DFT results

[DFT (PBEsol)] Ta3W3Li4 (Amm2) (remark: doubtful: the cell and its end members may not have kept one structure): energy of mixing ΔE_mix (reference states: Ta3Li2 and W3Li2, both in space group I4/mmm) = 38.15 meV per atom